DFT results

At the r2SCAN level, AlPd$_{4}$Y$_{2}$Si$_{3}$ (space group P-4m2) shows a mean Bader effective charge Q$_{B}$ of Y of 1.78 e, a mean Bader effective charge Q$_{B}$ of Pd of -1.42 e, a mean Bader effective charge Q$_{B}$ of Al of 1.73 e and a mean Bader effective charge Q$_{B}$ of Si of 0.13 e.
At the r²SCAN+rVV10 level, AuSbSe (space group Pmn2$_{1}$) shows a mean Bader effective charge Q$_{B}$ of Au of -0.30 e, a mean Bader effective charge Q$_{B}$ of Sb of 0.74 e and a mean Bader effective charge Q$_{B}$ of Se of -0.44 e.
According to r²SCAN+rVV10, C$_{2}$H$_{6}$P$_{2}$S$_{6}$ (space group P2$_{1}$/c) has a mean Bader effective charge Q$_{B}$ of C of -0.16 e, a mean Bader effective charge Q$_{B}$ of H of 0.08 e, a mean Bader effective charge Q$_{B}$ of P of 1.64 e and a mean Bader effective charge Q$_{B}$ of S of -0.57 e.
According to r2SCAN, CrBa$_{3}$N$_{3}$ (space group P6$_{3}$/m) has a mean Bader effective charge Q$_{B}$ of Ba of 1.26 e, a mean Bader effective charge Q$_{B}$ of Cr of 1.13 e and a mean Bader effective charge Q$_{B}$ of N of -1.56 e.
According to r²SCAN+rVV10, CH$_{3}$O$_{3}$PPb (space group R-3) has a mean Bader effective charge Q$_{B}$ of Pb of 1.49 e, a mean Bader effective charge Q$_{B}$ of H of 0.04 e, a mean Bader effective charge Q$_{B}$ of C of -0.71 e, a mean Bader effective charge Q$_{B}$ of P of 3.68 e and a mean Bader effective charge Q$_{B}$ of O of -1.52 e.
At the r²SCAN+rVV10 level, Cs2ThBr8 (space group C2/m) shows a mean Bader effective charge Q$_{B}$ of Cs of 0.87 e, a mean Bader effective charge Q$_{B}$ of Th of 2.46 e and a mean Bader effective charge Q$_{B}$ of Br of -0.52 e.
At the r2SCAN level, Cu$_{8}$PdCa$_{3}$ (space group R3m) shows a mean Bader effective charge Q$_{B}$ of Ca of 1.31 e, a mean Bader effective charge Q$_{B}$ of Pd of -0.65 e and a mean Bader effective charge Q$_{B}$ of Cu of -0.41 e.
At the r2SCAN level, CuAl2 (space group Pnma) shows a mean Bader effective charge Q$_{B}$ of Cu of -2.54 e and a mean Bader effective charge Q$_{B}$ of Al of 1.27 e.
According to r2SCAN, ZnPt$_{2}$PdMg$_{2}$Sc$_{2}$ (space group P-4m2) has a mean Bader effective charge Q$_{B}$ of Sc of 1.62 e, a mean Bader effective charge Q$_{B}$ of Mg of 1.59 e, a mean Bader effective charge Q$_{B}$ of Pd of -1.24 e, a mean Bader effective charge Q$_{B}$ of Pt of -2.22 e and a mean Bader effective charge Q$_{B}$ of Zn of -0.74 e.
According to r²SCAN+rVV10, C$_{10}$H$_{11}$F$_{3}$O$_{2}$S (space group P2$_{1}$) has a mean Bader effective charge Q$_{B}$ of C of 0.20 e, a mean Bader effective charge Q$_{B}$ of H of 0.12 e, a mean Bader effective charge Q$_{B}$ of O of -1.26 e, a mean Bader effective charge Q$_{B}$ of S of 1.32 e and a mean Bader effective charge Q$_{B}$ of F of -0.68 e.
At the r2SCAN level, WTaTlO$_{6}$ (space group Ima2) shows a mean Bader effective charge Q$_{B}$ of Tl of 0.87 e, a mean Bader effective charge Q$_{B}$ of Ta of 3.06 e, a mean Bader effective charge Q$_{B}$ of W of 3.15 e and a mean Bader effective charge Q$_{B}$ of O of -1.18 e.
At the r2SCAN level, TiP$_{3}$TeO$_{12}$ (space group R3c) shows a mean Bader effective charge Q$_{B}$ of Ti of 2.49 e, a mean Bader effective charge Q$_{B}$ of P of 3.90 e, a mean Bader effective charge Q$_{B}$ of Te of 3.09 e and a mean Bader effective charge Q$_{B}$ of O of -1.44 e.
According to r2SCAN, RhZnF$_{6}$ (space group R-3) has a mean Bader effective charge Q$_{B}$ of Zn of 1.58 e, a mean Bader effective charge Q$_{B}$ of Rh of 2.05 e and a mean Bader effective charge Q$_{B}$ of F of -0.61 e.
According to r2SCAN, ZnGeP$_{2}$O$_{8}$ (space group C2/m) has a mean Bader effective charge Q$_{B}$ of Zn of 1.46 e, a mean Bader effective charge Q$_{B}$ of Ge of 2.67 e, a mean Bader effective charge Q$_{B}$ of P of 3.89 e and a mean Bader effective charge Q$_{B}$ of O of -1.49 e.
At the r2SCAN level, Hf3Mn2Si4 (space group C2/m) shows a mean Bader effective charge Q$_{B}$ of Hf of 1.52 e, a mean Bader effective charge Q$_{B}$ of Mn of -0.03 e and a mean Bader effective charge Q$_{B}$ of Si of -1.12 e.
According to r²SCAN+rVV10, Cs2Ce2PaSe6 (space group C2/m) has a mean Bader effective charge Q$_{B}$ of Cs of 0.80 e, a mean Bader effective charge Q$_{B}$ of Ce of 1.81 e, a mean Bader effective charge Q$_{B}$ of Pa of 2.12 e and a mean Bader effective charge Q$_{B}$ of Se of -1.23 e.
According to r²SCAN+rVV10, C15H12BrNO (space group P21) has a mean Bader effective charge Q$_{B}$ of C of 0.07 e, a mean Bader effective charge Q$_{B}$ of H of 0.13 e, a mean Bader effective charge Q$_{B}$ of O of -1.22 e, a mean Bader effective charge Q$_{B}$ of N of -1.31 e and a mean Bader effective charge Q$_{B}$ of Br of -0.11 e.
At the r2SCAN level, La2NiPd4Ga3 (space group P-4m2) shows a mean Bader effective charge Q$_{B}$ of La of 1.60 e, a mean Bader effective charge Q$_{B}$ of Ni of -0.18 e, a mean Bader effective charge Q$_{B}$ of Pd of -0.87 e and a mean Bader effective charge Q$_{B}$ of Ga of 0.16 e.
According to r2SCAN, Rh$_{3}$Ba$_{4}$C$_{5}$ (space group C2/m) has a mean Bader effective charge Q$_{B}$ of Ba of 1.33 e, a mean Bader effective charge Q$_{B}$ of Rh of -0.37 e and a mean Bader effective charge Q$_{B}$ of C of -0.84 e.
At the r²SCAN+rVV10 level, Bi$_{2}$Pt$_{2}$Te (space group P2$_{1}$/m) shows a mean Bader effective charge Q$_{B}$ of Pt of -0.70 e, a mean Bader effective charge Q$_{B}$ of Bi of 0.66 e and a mean Bader effective charge Q$_{B}$ of Te of 0.07 e.
According to r2SCAN, AgSF (space group P-1) has a mean Bader effective charge Q$_{B}$ of Ag of 0.79 e, a mean Bader effective charge Q$_{B}$ of S of -0.04 e and a mean Bader effective charge Q$_{B}$ of F of -0.76 e.
According to r²SCAN+rVV10, C$_{6}$H$_{14}$N$_{8}$NiO$_{2}$ (space group P2$_{1}$/c) has a mean Bader effective charge Q$_{B}$ of Ni of 0.98 e, a mean Bader effective charge Q$_{B}$ of C of 0.76 e, a mean Bader effective charge Q$_{B}$ of O of -0.56 e, a mean Bader effective charge Q$_{B}$ of N of -0.76 e and a mean Bader effective charge Q$_{B}$ of H of 0.12 e.
According to r2SCAN, Au$_{12}$Ag$_{3}$Mn (space group P4/mmm) has a mean Bader effective charge Q$_{B}$ of Mn of 1.10 e, a mean Bader effective charge Q$_{B}$ of Ag of 0.29 e and a mean Bader effective charge Q$_{B}$ of Au of -0.16 e.
According to r2SCAN, CuAg$_{2}$SiS$_{4}$ (space group I-4) has a mean Bader effective charge Q$_{B}$ of Ag of 0.48 e, a mean Bader effective charge Q$_{B}$ of Cu of 0.64 e, a mean Bader effective charge Q$_{B}$ of Si of 2.66 e and a mean Bader effective charge Q$_{B}$ of S of -1.07 e.